Simulation summary

| formula | symmetry | theory | result |
|---|---|---|---|
| Sc-Co-Pd-Sn compound Sc₃Co₂Pd₄Sn₃ | I4/mmm | DFT-r2SCAN | volume of the unit cell (Z = 2) 401.3 Å³ |
| rubidium chromium vanadium oxide RbCrV₂O₇ | P2₁/c | r2SCAN+U | unit cell volume 676.3 Å³; number of atoms in the cell 44; volume per atom 15.37 Å³ |
| CaZrV2O8 | I-4m2 | DFT-r2SCAN | cell volume 301.9 Å³; number of formula units Z 2 |
| B19 AuTi martensite | - | DFT-r2SCAN | volume of the unit cell 67.46 Å³; number of formula units Z 2 |
| Rh2CuAl8 | C2/m | PET-MAD-S 1.6 (machine-learned potential) | unit cell volume 329.2 Å³; number of formula units Z 2 |
| V-W-Mo compound V₂W₃Mo₄ | P3̄m1 | DFT-r2SCAN | volume of the unit cell 136.7 Å³; number of atoms in the cell 9; volume per atom 15.19 Å³ |
| NiB | Cmcm | DFT-PBE | unit cell volume (8 atoms) 64.72 Å³ |
| ruthenium oxide | C2/m | GFN1-xTB (tight binding) | unit cell volume 201.4 Å³; number of formula units Z 6 |
| AlSeSi | R3̄m | rev-vdW-DF2 | volume of the conventional unit cell (hexagonal axes) 426.3 Å³; number of atoms in the cell 18; volume per atom 23.68 Å³ |
| W-Ir compound WIr₃ | Pmmn | DFT-PBEsol | cell volume V 114.7 Å³; number of atoms in the cell 8; volume per atom 14.33 Å³ |
| GeK₂Se₄ | P2₁/c | r2SCAN+rVV10 | volume of the unit cell 831.6 Å³; number of atoms in the cell 28 |
| yttrium cobalt boride Y₂Co₅B₄ | Fmmm | DFT-r2SCAN | volume of the conventional unit cell (44 atoms) 491.9 Å³ |
| cesium silver lead iodide CsAgPb₂I₆ | P4/mmm | PET-OMAD-S (machine-learned potential) | volume of the conventional unit cell 464.6 Å³; number of formula units Z 1 |
| CInOY | P6₃mc | DFT-r2SCAN | conventional cell volume 125.6 Å³; number of atoms in the cell 8 |
| CdHg₄SeTe₄ | R3m | GAM | volume of the unit cell (hexagonal axes) 1140 Å³; number of formula units Z 3; volume per atom 38.00 Å³ |
| thallium mercury telluride Tl₂HgTe₂ | Pbam | r2SCAN+rVV10 | conventional cell volume (Z = 2) 342.1 Å³ |
| titania(B) | C2/m | GFN1-xTB (tight binding) | unit cell volume 253.7 Å³; number of atoms in the cell 24 |
| silver copper oxide AgCuO | P4₃22 | PET-MAD-S 1.6 (machine-learned potential) | cell volume 184.8 Å³; number of atoms in the cell 12 |
| KLiRbTe₄V | I4̄ | DFT-r2SCAN | conventional cell volume (Z = 2) 607.8 Å³ |
| Cd₂CuO₈P₂ | P1̄ | DFT-r2SCAN | unit cell volume (13 atoms) 164.3 Å³ |
| yttrium selenide Y₆Se₅ | C2/m | DFT-PBEsol | cell volume (Z = 2) 536.4 Å³ |
| scandium iridium carbide Sc₂Ir₆C | Fm3̄m | DFT-r2SCAN | unit cell volume (Z = 4) 508.7 Å³ |
| Pb8SSe3Te4 | R-3m | GAM | conventional cell volume (hexagonal axes) 1679 Å³; number of atoms in the cell 48 |
| Ca-Ag compound CaAg₅ | P6/mmm | MACE-MPA-0 (machine-learned potential) | cell volume V (6 atoms) 130.3 Å³; volume per atom 21.72 Å³ |
| lanthanum orthoborate | P2₁3 | DFT-r2SCAN | cell volume V (Z = 4) 281.0 Å³; volume per atom 14.05 Å³ |
| inverse spinel nickel gallium oxide | Imma | r2SCAN+U | unit cell volume (28 atoms) 282.5 Å³ |
| Ga3ScO6 | Cm | RPBE | unit-cell volume 228.6 Å³; number of formula units Z 2 |
| Fe2Pt8Zn | C2/m | DFT-r2SCAN | volume of the unit cell 323.6 Å³; number of formula units Z 2; volume per atom 14.71 Å³ |
| Co2Cu2In3Al3 | Pm | DFT-PBE | unit-cell volume 165.1 Å³; number of formula units Z 1; volume per atom 16.51 Å³ |
| praseodymium oxide chloride | P4/nmm | SevenNet-0 (machine-learned potential) | conventional cell volume (6 atoms) 116.4 Å³ |
| cadmium chromium oxide CdCrO₂ | Cmmm | DFT-PBE | volume of the conventional unit cell 205.0 Å³; number of atoms in the cell 16 |
| LiBrF | I4/mmm | DFT (LDA) | unit cell volume 192.8 Å³; number of formula units Z 4 |